Q: What does HSE06 with spin–orbit coupling give for electrons in Ba2SrS3 (space group Immm)?
A: The Seebeck coefficient at 600 K (doping 1e+18 per cm³) is -588 μV/K, the Seebeck coefficient at 600 K (doping 1e+19 per cm³) is -391 μV/K, the Seebeck coefficient at 600 K (doping 1e+20 per cm³) is -201 μV/K and the Seebeck coefficient at 600 K (doping 1e+21 per cm³) is -62 μV/K.